DFT results

- Cs2SnI5Cl in I4mm: r2SCAN+rVV10 average Bader volume of Cs 40.2 Å^3, average Bader volume of Sn 16.8 Å^3, average Bader volume of I 48.5 Å^3, average Bader volume of Cl 36.9 Å^3
- ScZn2Ge2 in Cmcm: r2SCAN meta-GGA average Bader volume of Sc 11.2 Å^3, average Bader volume of Zn 14.4 Å^3, average Bader volume of Ge 21.3 Å^3
- Al3Y in P63/mmc: r2SCAN meta-GGA average Bader volume of Y 15.9 Å^3, average Bader volume of Al 20.4 Å^3
- Pd9In2Te in P4/mmm: r2SCAN meta-GGA average Bader volume of Pd 16.2 Å^3, average Bader volume of In 14.7 Å^3, average Bader volume of Te 18.6 Å^3
- Ge3Pd5Sr in Cmcm: r2SCAN meta-GGA average Bader volume of Sr 20.0 Å^3, average Bader volume of Pd 18.9 Å^3, average Bader volume of Ge 16.9 Å^3
- Ni2PtS4 in Imma: r2SCAN meta-GGA average Bader volume of Ni 11.3 Å^3, average Bader volume of Pt 15.4 Å^3, average Bader volume of S 18.8 Å^3
- Al4CeCo in Pmma: r2SCAN meta-GGA average Bader volume of Ce 21.8 Å^3, average Bader volume of Co 29.7 Å^3, average Bader volume of Al 13.4 Å^3
- GaI6Tl2Y in R3: r2SCAN+rVV10 average Bader volume of Tl 35.5 Å^3, average Bader volume of Y 16.0 Å^3, average Bader volume of Ga 23.8 Å^3, average Bader volume of I 51.4 Å^3
- Ba2O6TcTh in Fm-3m: r2SCAN meta-GGA average Bader volume of Ba 23.7 Å^3, average Bader volume of Th 16.9 Å^3, average Bader volume of Tc 10.5 Å^3, average Bader volume of O 13.9 Å^3
- Se4SnTl4 in P21/c: r2SCAN+rVV10 average Bader volume of Tl 30.0 Å^3, average Bader volume of Sn 20.7 Å^3, average Bader volume of Se 33.7 Å^3
- defect chalcopyrite Al2CdSe4 in I-4: r2SCAN+rVV10 average Bader volume of Cd 21.2 Å^3, average Bader volume of Al 6.3 Å^3, average Bader volume of Se 36.2 Å^3
- Sc5Au2Ga2 in Cmce: r2SCAN meta-GGA average Bader volume of Sc 12.1 Å^3, average Bader volume of Au 33.8 Å^3, average Bader volume of Ga 28.2 Å^3